{"formula": "K2Na2ThS4", "sg": "C2/m", "xc": "SevenNet-l3i5 (machine-learned potential)", "unit cell volume (18 atoms) [Å³]": 549.6, "volume per atom [Å³]": 30.53}
{"formula": "AsAlN2", "sg": "P3m1", "xc": "PBEsol", "unit cell volume [Å³]": 54.66, "number of atoms in the cell": 4}
{"formula": "monoclinic CoCuLa2Ge4", "sg": "#6", "xc": "PBEsol", "unit cell volume (Z = 1) [Å³]": 152.4}
{"formula": "rhombohedral SnSiS3", "sg": "#161", "xc": "r2SCAN+rVV10", "remark": "doubtful", "volume of the conventional unit cell (hexagonal axes, 30 atoms) [Å³]": 783.1}